Simulation summary

Hg$_3$Cd$_2$Se$_5$ in R3m, no. 160
functional: DFT-PBEsol
conventional cell volume (hexagonal axes): 856.9 Å³
number of formula units Z: 3

Ta2NbSi6 in C222
functional: DFT-PBEsol
conventional cell volume: 258.7 Å³
number of formula units Z: 2

RbLiMoO$_4$ in Pc, no. 7
functional: DFT (r2SCAN)
conventional cell volume (Z = 2): 263.9 Å³

CaF2-type NiSi$_2$
functional: DFT-PBEsol
conventional cell volume (12 atoms): 156.6 Å³

CaVPt$_2$Sn in I$\bar{4}$m2, no. 119
functional: DFT (r2SCAN)
conventional cell volume (10 atoms): 199.6 Å³

BaCd$_4$La in F$\bar{4}$3m, no. 216
functional: PET-OMAD-S (machine-learned potential)
conventional cell volume (Z = 4): 640.4 Å³

NbPt6Ga in P4/mmm
functional: hybrid DFT (HSE06)
conventional cell volume: 121.8 Å³
number of formula units Z: 1
volume per atom: 15.22 Å³

Cu2NiSn in Pmn21
functional: DFT-PBEsol
conventional cell volume (8 atoms): 106.2 Å³

LaSmSiO5 in P21/c
functional: DFT (r2SCAN)
conventional cell volume: 445.4 Å³
number of atoms in the cell: 32
volume per atom: 13.92 Å³

Na$_3$EuBi$_2$S$_6$ in C2/m, no. 12
functional: hybrid DFT (HSE06)
conventional cell volume: 571.7 Å³
number of formula units Z: 2

YAuO$_2$ in P6$_3$/mmc, no. 194
functional: DFT (r2SCAN)
conventional cell volume: 132.0 Å³
number of atoms in the cell: 8

WTa in Cmm2, no. 35
functional: PET-OMat-S (machine-learned potential)
conventional cell volume (16 atoms): 273.5 Å³
volume per atom: 17.10 Å³

CsIn$_3$Bi in P4/nmm, no. 129
functional: r2SCAN+rVV10
conventional cell volume (10 atoms): 339.9 Å³

YZnInTe3 in Cmcm
functional: r2SCAN+rVV10
conventional cell volume: 739.9 Å³
number of formula units Z: 4

Li$_5$Cd$_4$Al$_2$VS$_{12}$ in P2, no. 3
functional: DFT (r2SCAN)
conventional cell volume (24 atoms): 525.4 Å³

Cs$_3$PO$_4$ in I$\bar{4}$2m, no. 121
functional: DFT (r2SCAN)
conventional cell volume: 366.7 Å³
number of formula units Z: 2

RuNi$_3$Si$_4$ in Pm, no. 6
functional: DFT-PBEsol
conventional cell volume: 97.70 Å³
number of atoms in the cell: 8

Ni$_5$Cu$_6$ in C2/m, no. 12
functional: DFT (r2SCAN)
conventional cell volume: 240.8 Å³
number of formula units Z: 2

Bi$_2$TeSe in R$\bar{3}$m, no. 166
functional: SevenNet-0 (machine-learned potential)
remark: doubtful: it relaxed to a cell whose proportions differ from the given one's by over 8%
conventional cell volume (hexagonal axes): 377.2 Å³
number of formula units Z: 3

C15 NbCr$_2$
functional: DFT-PBEsol
conventional cell volume: 324.2 Å³
number of atoms in the cell: 24

Cs$_2$AgBiBr$_6$ in Fm$\bar{3}$m, no. 225
functional: revPBE
conventional cell volume: 1613 Å³
number of formula units Z: 4
volume per atom: 40.32 Å³

LaAl in Pm$\bar{3}$m, no. 221
functional: vdW-DF-C09
conventional cell volume (2 atoms): 54.14 Å³

beta-USi2 in P6/mmm
functional: DFT (r2SCAN)
conventional cell volume (3 atoms): 55.71 Å³

V$_3$Mn in R$\bar{3}$m, no. 166
functional: DFT (r2SCAN)
conventional cell volume (hexagonal axes): 155.5 Å³
number of formula units Z: 3